{"compound": "Hf4Te5S3", "space_group": "Cm", "method": "r2SCAN+D3(BJ)", "average volume per atom [A^3/atom]": 28.2}
{"compound": "Co3Al2Si", "space_group": "P4/mmm", "method": "SevenNet-0 (machine-learned potential)", "formation enthalpy [eV per atom]": -0.63}